compound & space group & functional & result \\
\hline
Ta$_2$Nb$_3$Hg & Cmmm & r²SCAN+rVV10 & volume of the unit cell 216.6 Å³; number of atoms in the cell 12 \\
Ga$_2$RuO$_6$ & P2$_1$/c & r²SCAN & volume of the unit cell 795.6 Å³; number of formula units Z 8 \\
C19H11Cl2F3N4O & Cc & r²SCAN+rVV10 & cell volume V 1802 Å³; number of atoms in the cell 160 \\
MnHfO$_3$ & R3c & SevenNet-l3i5 (machine-learned potential) & cell volume V (hexagonal axes) 370.3 Å³; number of formula units Z 6; volume per atom 12.34 Å³ \\
Cd$_4$Se$_2$STe & Pmm2 & Stillinger-Weber (force field) & volume of the conventional unit cell (8 atoms) 227.0 Å³ \\
Mn$_2$WSi & Fm-3m & r²SCAN & cell volume 190.1 Å³; number of formula units Z 4; volume per atom 11.88 Å³ \\
TiCoAl$_5$ & P4/mmm & PET-OMat-S (machine-learned potential) & unit cell volume 107.7 Å³; number of formula units Z 1 \\
α-cristobalite SiO2 & P41212 & optB86b-vdW & conventional cell volume 161.7 Å³; number of formula units Z 4 \\
Rb$_3$Ag$_2$CoCl$_9$ & P-3m1 & r²SCAN+U+rVV10 & unit-cell volume (Z = 1) 375.5 Å³ \\
In$_2$GaAlO$_6$ & P-6m2 & GGA-PBE & cell volume 117.4 Å³; number of formula units Z 1; volume per atom 11.74 Å³ \\
Cs$_5$K$_3$S$_2$Se$_2$ & Cm & r²SCAN & conventional cell volume (24 atoms) 1047 Å³ \\
URhP2 & P4/nmm & PET-OMat-S (machine-learned potential) & cell volume V 133.6 Å³; number of formula units Z 2 \\